Computed values

Cu2FeS2Cl in I-4m2
functional: r2SCAN
magnetic moment per formula unit: 0.00 μB

Cu2ZnGa in Pmmn
functional: r2SCAN
magnetic moment per formula unit: 0.00 μB

Cu2CdSnTe3Se in Cm
functional: r2SCANh
magnetic moment per formula unit: 0.00 μB

Li2PbGeS4 in I-42m
functional: r2SCAN+rVV10
magnetic moment per formula unit: 0.00 μB